La2Pt6P (space group C2/m) / DFT (r2SCAN) / reflectance (450 nm): 46 % / reflectance (550 nm): 51 % / reflectance (633 nm): 55 % / reflectance (650 nm): 56 %
BaPt2Cu (space group R3m) / DFT (r2SCAN) / reflectance (450 nm): 44 % / reflectance (550 nm): 48 % / reflectance (633 nm): 47 % / reflectance (650 nm): 46 %
Sr3Pt2Ga3 (space group Cmcm) / DFT (r2SCAN) / reflectance (450 nm): 44 % / reflectance (550 nm): 48 % / reflectance (633 nm): 52 % / reflectance (650 nm): 54 %
ScPt4Al3 (space group R-3m) / DFT (r2SCAN) / reflectance (450 nm): 50 % / reflectance (550 nm): 61 % / reflectance (633 nm): 67 % / reflectance (650 nm): 68 %
Ru (space group Fmm2) / DFT (r2SCAN) / reflectance (450 nm): 75 % / reflectance (550 nm): 73 % / reflectance (633 nm): 75 % / reflectance (650 nm): 74 %
Mg2Ir5AlB2 (space group P4/mbm) / DFT (r2SCAN) / reflectance (450 nm): 43 % / reflectance (550 nm): 42 % / reflectance (633 nm): 44 % / reflectance (650 nm): 44 %
barium iridium trioxide (space group P6_3/mmc) / DFT (r2SCAN) / reflectance (450 nm): 16 % / reflectance (550 nm): 11 % / reflectance (633 nm): 13 % / reflectance (650 nm): 18 %
non-modulated tetragonal Ni2FeGa / DFT (r2SCAN) / reflectance (450 nm): 57 % / reflectance (550 nm): 57 % / reflectance (633 nm): 53 % / reflectance (650 nm): 51 %
Y2AgAu (space group Fm-3m) / DFT (r2SCAN) / reflectance (450 nm): 25 % / reflectance (550 nm): 39 % / reflectance (633 nm): 51 % / reflectance (650 nm): 55 %
Co2Cu (space group P-3m1) / DFT (r2SCAN) / reflectance (450 nm): 57 % / reflectance (550 nm): 64 % / reflectance (633 nm): 68 % / reflectance (650 nm): 69 %
Pd2TeSe2 (space group P2_1/m) / DFT (r2SCAN) / reflectance (450 nm): 50 % / reflectance (550 nm): 56 % / reflectance (633 nm): 59 % / reflectance (650 nm): 59 %
Y3GaO (space group Pm-3m) / DFT (r2SCAN) / reflectance (450 nm): 56 % / reflectance (550 nm): 57 % / reflectance (633 nm): 70 % / reflectance (650 nm): 69 %
CaBi (space group P4/mmm) / r²SCAN+rVV10 / reflectance (450 nm): 27 % / reflectance (550 nm): 64 % / reflectance (633 nm): 74 % / reflectance (650 nm): 74 %
Au8GaAl2 (space group C2/m) / DFT (r2SCAN) / reflectance (450 nm): 65 % / reflectance (550 nm): 67 % / reflectance (633 nm): 67 % / reflectance (650 nm): 67 %
SrZn2Sn2 (space group I4/mmm) / DFT (r2SCAN) / reflectance (450 nm): 56 % / reflectance (550 nm): 53 % / reflectance (633 nm): 60 % / reflectance (650 nm): 62 %
SrYGa3 (space group Cmcm) / DFT (r2SCAN) / reflectance (450 nm): 40 % / reflectance (550 nm): 45 % / reflectance (633 nm): 50 % / reflectance (650 nm): 50 %
Ta6RuRh (space group I4/mmm) / DFT (r2SCAN) / reflectance (450 nm): 54 % / reflectance (550 nm): 58 % / reflectance (633 nm): 62 % / reflectance (650 nm): 63 %
LaY4Rh5 (space group P4/mmm) / DFT (r2SCAN) / reflectance (450 nm): 39 % / reflectance (550 nm): 41 % / reflectance (633 nm): 54 % / reflectance (650 nm): 55 %
MoPd3 (space group R-3m) / DFT (r2SCAN) / reflectance (450 nm): 69 % / reflectance (550 nm): 70 % / reflectance (633 nm): 70 % / reflectance (650 nm): 70 %
Pd4Cu3Ga (space group I4/mmm) / DFT (r2SCAN) / reflectance (450 nm): 52 % / reflectance (550 nm): 60 % / reflectance (633 nm): 64 % / reflectance (650 nm): 64 %
Y2Fe3Al (space group P6_3/mmc) / DFT (r2SCAN) / reflectance (450 nm): 52 % / reflectance (550 nm): 54 % / reflectance (633 nm): 53 % / reflectance (650 nm): 54 %
Ag2Au4Ga3 (space group Cmce) / DFT (r2SCAN) / reflectance (450 nm): 65 % / reflectance (550 nm): 72 % / reflectance (633 nm): 75 % / reflectance (650 nm): 75 %
LaRh3Si7 (space group R-3c) / DFT (r2SCAN) / reflectance (450 nm): 52 % / reflectance (550 nm): 49 % / reflectance (633 nm): 48 % / reflectance (650 nm): 48 %
SrCu2Al (space group P6_3/mmc) / DFT (r2SCAN) / reflectance (450 nm): 57 % / reflectance (550 nm): 65 % / reflectance (633 nm): 65 % / reflectance (650 nm): 65 %